Computed values

According to r²SCAN+rVV10, the 121Sb Mössbauer spectrum of K2AuSb (space group Cmcm) has an isomer shift against InSb (Sb) of 1.05 mm/s, a quadrupole coupling (Sb) of 6.26 mm/s, a field gradient Vzz (Sb) of -14.3 ×10²¹ V/m² and a field gradient's asymmetry (Sb) of 0.08.

According to r2SCAN meta-GGA, the Mössbauer hyperfine parameters of 121Sb in AmTiSbO6 (space group P312, No. 149) has an isomer shift against InSb (Sb) of 8.09 mm/s, a quadrupole coupling (Sb) of -0.98 mm/s, a field gradient Vzz (Sb) of 2.24 ×10²¹ V/m² and a field gradient's asymmetry (Sb) of 0.06.

At the r²SCAN+rVV10 level, the Mössbauer hyperfine parameters of 121Sb in Ba6TlSb2I3 (space group C2/m, No. 12) shows an isomer shift against InSb (Sb) of 1.11 mm/s, a quadrupole coupling (Sb) of -1.88 mm/s, a field gradient Vzz (Sb) of 4.28 ×10²¹ V/m² and a field gradient's asymmetry (Sb) of 0.51.

At the r2SCAN meta-GGA level, the Mössbauer hyperfine parameters of 121Sb in Zr5GaSb3 (space group P63/mcm, No. 193) shows an isomer shift against InSb (Sb) of 1.89 mm/s, a quadrupole coupling (Sb) of 2.79 mm/s, a field gradient Vzz (Sb) of -6.36 ×10²¹ V/m² and a field gradient's asymmetry (Sb) of 0.79.

At the r2SCAN meta-GGA level, the Mössbauer hyperfine parameters of 121Sb in HfNbSb (space group Pnma, No. 62) shows an isomer shift against InSb (Sb) of 2.72 mm/s, a quadrupole coupling (Sb) of -2.85 mm/s, a field gradient Vzz (Sb) of 6.51 ×10²¹ V/m² and a field gradient's asymmetry (Sb) of 0.30.